DFT results

Within r2SCAN+U shifted to the HSE06 gap, BaEr₂CoO₅ (Immm) (remark: 4f levels left out) is found to have a photon energy at which the direct absorption coefficient reaches 1 μm⁻¹ of 3.90 eV, a theoretical E_onset − E_g of 0.67 eV, a photon energy at which the direct absorption coefficient reaches 10 μm⁻¹ of 5.23 eV, an α at 589 nm (direct transitions only) of 0.00 per μm and an ideal solar cell efficiency for a 0.5 μm thick absorber with direct absorption only of 0.2 %.